Ag$_{3}$Rh$_{3}$Co$_{6}$Al$_{4}$ (space group Cm)
functional: MACE-MPA-0 (machine-learned potential)
formation energy: -0.14 eV/atom

CoNi$_{2}$Al$_{2}$ (space group I4/mmm)
functional: HSE06
remark: doubtful
density of states within about 0.2 eV of the Fermi level: 0.238 states/eV per atom

CsS$_{3}$ (space group P$\bar{1}$)
functional: r2SCAN+rVV10
energy above hull: 22 meV/atom
cohesive energy: 3.17 eV/atom
density: 3.02 g/cm³
experiment: density = 3.076 g/cm³ (triclinic)

TiV$_{4}$W$_{8}$Hg$_{2}$ (space group P2$_{1}$/m)
functional: r2SCAN
remark: the magnetic order is undecided
largest atomic moment: 1.17 μB
magnetisation: 0.00 T
size of the spin polarisation at Fermi level: 0.00 %
lead of parallel spins over the best other order: -4 meV per magnetic atom

Mg$_{2}$GeSiN$_{4}$ (space group Pmn2$_{1}$), germanium-on-magnesium antisite
functional: r2SCAN with HSE06 band edges
remark: further charges may be stable
transition level above valence band (+2/0): 3.04 eV
transition level below conduction band (+2/0): 0.93 eV

AlF$_{3}$(01$\bar{1}$2) covered by TiN(001)
functional: r2SCAN+rVV10
spacing: 2.10 Å

IrTaO$_{4}$ (space group I4$_{1}$md), temperature: 300 K
functional: r2SCAN
lattice thermal conductivity: 14 W/(m K)
isotopically pure lattice thermal conductivity: 14 W/(m K)
lattice thermal conductivity in 100 nm grains: 7.4 W/(m K)
lattice thermal diffusivity: 5.1 mm²/s
isochoric heat capacity: 2.68 MJ/(m³ K)
heat capacity weighted anharmonic linewidth percent of frequency: 1.2

Ir$_{2}$Pt$_{3}$P$_{10}$ (space group P2$_{1}$/c), temperature: 300
functional: r2SCAN
lattice thermal conductivity along c at 300 K by the Boltzmann equation in r2SCAN: 46.35 W/(m K)

KPuO$_{3}$Cl (space group P2$_{1}$/m)
functional: r2SCAN
distance to the next valence band of its spin: 0.00 eV

SrLaO$_{2}$(O$_{2}$) (space group Cm), (1 0 0)-oriented surface, outermost layer O, subsurface La, from the bulk band edges
functional: r2SCAN
surface ionization energy: 3.48 eV

MgGa$_{12}$Al$_{7}$ (space group R$\bar{3}$)
functional: r2SCAN
volume: 18.1 Å³/atom

K$_{3}$NaRe$_{2}$O$_{9}$ (space group P6$_{3}$/mmc)
functional: HSE06
theoretical band gap: 3.44 eV